DFT results

Ba$_2$Si$_2$O$_5$(OH)$_2$·H$_2$O (Fdd2) was studied in r2SCAN shifted to the HSE06 gap, where its onset of direct absorption at 1 per μm equals 7.23 eV, its calculated onset above band gap equals 0.64 eV, its onset of direct absorption at 10 per μm equals 7.94 eV, its direct absorption at 589 nm equals 0.00 per μm and its efficiency of an ideal solar cell 0.5 μm thick by direct absorption equals 0.0 %. Within r2SCAN+rVV10 shifted to the HSE06 gap, NpOF3 (C2/m) is found to have an onset of direct absorption at 1 per μm of 3.80 eV, a calculated onset above band gap of 0.14 eV, a direct absorption at 589 nm of 0.00 per μm and an efficiency of an ideal solar cell 0.5 μm thick by direct absorption of 0.3 %. Within r2SCAN shifted to the HSE06 gap, RbGeON (Pca2$_1$) is found to have an onset of direct absorption at 1 per μm of 4.71 eV, a calculated onset above band gap of 0.42 eV, an onset of direct absorption at 10 per μm of 5.25 eV, a direct absorption at 589 nm of 0.00 per μm and an efficiency of an ideal solar cell 0.5 μm thick by direct absorption of 0.0 %. magnesium sulfite (MgSO$_3$) (P2$_1$/c) was studied in r2SCAN shifted to the HSE06 gap, where its onset of direct absorption at 1 per μm equals 6.73 eV, its calculated onset above band gap equals 0.02 eV, its onset of direct absorption at 10 per μm equals 6.90 eV, its direct absorption at 589 nm equals 0.00 per μm and its efficiency of an ideal solar cell 0.5 μm thick by direct absorption equals 0.0 %. Within r2SCAN+rVV10 shifted to the HSE06 gap, C$_3$H$_5$N$_5$O$_2$ (C2/c) is found to have an onset of direct absorption at 1 per μm of 4.55 eV, a calculated onset above band gap of 0.00 eV, an onset of direct absorption at 10 per μm of 4.57 eV, a direct absorption at 589 nm of 0.00 per μm and an efficiency of an ideal solar cell 0.5 μm thick by direct absorption of 0.0 %. Within r2SCAN+rVV10 shifted to the HSE06 gap, PH$_4$At (P4/nmm) is found to have an onset of direct absorption at 1 per μm of 4.13 eV, a calculated onset above band gap of 0.03 eV, an onset of direct absorption at 10 per μm of 4.33 eV, a direct absorption at 589 nm of 0.00 per μm and an efficiency of an ideal solar cell 0.5 μm thick by direct absorption of 0.0 %. Within r2SCAN shifted to the HSE06 gap, Pb2CrO4(TeO3) (P21/c) is found to have an onset of direct absorption at 1 per μm of 3.32 eV, a calculated onset above band gap of 0.09 eV, an onset of direct absorption at 10 per μm of 3.66 eV, a direct absorption at 589 nm of 0.00 per μm and an efficiency of an ideal solar cell 0.5 μm thick by direct absorption of 2.1 %. Ni$_5$(SeO$_3$)$_4$Br$_2$ (P$\bar{1}$) was studied in r2SCAN+U shifted to the HSE06 gap, where its onset of direct absorption at 1 per μm equals 4.40 eV, its calculated onset above band gap equals 0.13 eV, its onset of direct absorption at 10 per μm equals 4.71 eV, its direct absorption at 589 nm equals 0.00 per μm and its efficiency of an ideal solar cell 0.5 μm thick by direct absorption equals 0.0 %. C13H13AgN2O2S (No. 2) was studied in r2SCAN+rVV10 shifted to the HSE06 gap, where its onset of direct absorption at 1 per μm equals 3.97 eV, its calculated onset above band gap equals 0.35 eV, its onset of direct absorption at 10 per μm equals 4.75 eV, its direct absorption at 589 nm equals 0.00 per μm and its efficiency of an ideal solar cell 0.5 μm thick by direct absorption equals 0.0 %. Within r2SCAN+rVV10 shifted to the HSE06 gap, ZnS$_2$O$_6$·6H$_2$O (P$\bar{1}$) is found to have an onset of direct absorption at 1 per μm of 7.36 eV, a calculated onset above band gap of 0.16 eV, an onset of direct absorption at 10 per μm of 7.50 eV, a direct absorption at 589 nm of 0.00 per μm and an efficiency of an ideal solar cell 0.5 μm thick by direct absorption of 0.0 %. Within r2SCAN shifted to the HSE06 gap+SOC, Ra2LaPaO6 (C2/m) is found to have an onset of direct absorption at 1 per μm of 5.68 eV, a calculated onset above band gap of 0.87 eV, an onset of direct absorption at 10 per μm of 6.40 eV, a direct absorption at 589 nm of 0.00 per μm and an efficiency of an ideal solar cell 0.5 μm thick by direct absorption of 0.0 %. SrCa2CuF8 (P-1) was studied in r2SCAN shifted to the HSE06 gap, where its onset of direct absorption at 1 per μm equals 5.55 eV, its calculated onset above band gap equals 0.14 eV, its onset of direct absorption at 10 per μm equals 7.87 eV, its direct absorption at 589 nm equals 0.00 per μm and its efficiency of an ideal solar cell 0.5 μm thick by direct absorption equals 0.0 %. gallium niobate (GaNbO$_4$) (C2/m) was studied in r2SCAN shifted to the HSE06 gap, where its onset of direct absorption at 1 per μm equals 5.50 eV, its calculated onset above band gap equals 0.38 eV, its onset of direct absorption at 10 per μm equals 5.64 eV, its direct absorption at 589 nm equals 0.00 per μm and its efficiency of an ideal solar cell 0.5 μm thick by direct absorption equals 0.0 %. K2AtCl (R-3m) was studied in r2SCAN+rVV10 shifted to the HSE06 gap, where its onset of direct absorption at 1 per μm equals 4.04 eV, its calculated onset above band gap equals 0.05 eV, its onset of direct absorption at 10 per μm equals 5.67 eV, its direct absorption at 589 nm equals 0.00 per μm and its efficiency of an ideal solar cell 0.5 μm thick by direct absorption equals 0.0 %. Within r2SCAN shifted to the HSE06 gap, BaCu$_2$SiSeS$_3$ (P1) is found to have an onset of direct absorption at 1 per μm of 3.01 eV, a calculated onset above band gap of 0.24 eV, an onset of direct absorption at 10 per μm of 3.76 eV, a direct absorption at 589 nm of 0.00 per μm and an efficiency of an ideal solar cell 0.5 μm thick by direct absorption of 4.2 %. Within r2SCAN+U shifted to the HSE06 gap, RbSrUCl$_6$ (P$\bar{3}$1c) is found to have an onset of direct absorption at 1 per μm of 3.31 eV, a calculated onset above band gap of 0.01 eV, an onset of direct absorption at 10 per μm of 3.63 eV, a direct absorption at 589 nm of 0.00 per μm and an efficiency of an ideal solar cell 0.5 μm thick by direct absorption of 1.7 %. Within r2SCAN+rVV10 shifted to the HSE06 gap, BiCdO$_2$Br (P2$_1$/m) is found to have an onset of direct absorption at 1 per μm of 3.91 eV, a calculated onset above band gap of 0.25 eV, an onset of direct absorption at 10 per μm of 4.41 eV, a direct absorption at 589 nm of 0.00 per μm and an efficiency of an ideal solar cell 0.5 μm thick by direct absorption of 0.1 %. Na$_2$Co$_2$(C$_2$O$_4$)$_3$·2H$_2$O (P2$_1$/c) was studied in r2SCAN+U+rVV10 shifted to the HSE06 gap, where its onset of direct absorption at 1 per μm equals 4.42 eV, its calculated onset above band gap equals 0.06 eV, its onset of direct absorption at 10 per μm equals 6.04 eV, its direct absorption at 589 nm equals 0.00 per μm and its efficiency of an ideal solar cell 0.5 μm thick by direct absorption equals 0.0 %. Cs$_3$SrGe$_2$Cl$_9$ (P$\bar{3}$m1) was studied in r2SCAN+rVV10 shifted to the HSE06 gap, where its onset of direct absorption at 1 per μm equals 3.37 eV, its calculated onset above band gap equals 0.09 eV, its onset of direct absorption at 10 per μm equals 3.65 eV, its direct absorption at 589 nm equals 0.00 per μm and its efficiency of an ideal solar cell 0.5 μm thick by direct absorption equals 1.9 %. Within r2SCAN+rVV10 shifted to the HSE06 gap, C7H19Cl2N3OPtS (Cc) is found to have an onset of direct absorption at 1 per μm of 4.31 eV, a calculated onset above band gap of 0.03 eV, an onset of direct absorption at 10 per μm of 5.18 eV, a direct absorption at 589 nm of 0.00 per μm and an efficiency of an ideal solar cell 0.5 μm thick by direct absorption of 0.0 %. MgCr$_2$Ge$_4$O$_{12}$ (C2) was studied in r2SCAN+U shifted to the HSE06 gap, where its onset of direct absorption at 1 per μm equals 4.59 eV, its calculated onset above band gap equals 0.19 eV, its onset of direct absorption at 10 per μm equals 6.31 eV, its direct absorption at 589 nm equals 0.00 per μm and its efficiency of an ideal solar cell 0.5 μm thick by direct absorption equals 0.0 %. Within r2SCAN+rVV10 shifted to the HSE06 gap, NaMgSbCl6 (P-31c) is found to have an onset of direct absorption at 1 per μm of 4.35 eV, a calculated onset above band gap of 0.11 eV, an onset of direct absorption at 10 per μm of 4.40 eV, a direct absorption at 589 nm of 0.00 per μm and an efficiency of an ideal solar cell 0.5 μm thick by direct absorption of 0.0 %. Within r2SCAN shifted to the HSE06 gap, calcium zirconate (CaZrO$_3$) (Cmcm) is found to have an onset of direct absorption at 1 per μm of 5.57 eV, a calculated onset above band gap of 0.36 eV, an onset of direct absorption at 10 per μm of 5.94 eV, a direct absorption at 589 nm of 0.00 per μm and an efficiency of an ideal solar cell 0.5 μm thick by direct absorption of 0.0 %. Within r2SCAN shifted to the HSE06 gap, Eu(OH)$_2$Cl (P2$_1$/m) is found to have an onset of direct absorption at 1 per μm of 2.88 eV, a calculated onset above band gap of 0.06 eV, an onset of direct absorption at 10 per μm of 3.01 eV, a direct absorption at 589 nm of 0.00 per μm and an efficiency of an ideal solar cell 0.5 μm thick by direct absorption of 5.9 %.